Calculated properties

We ran r2SCAN on LaFeCoSi2 (I-4m2) and found that its cell volume V is 164.0 Å³ and its number of atoms in the cell is 10.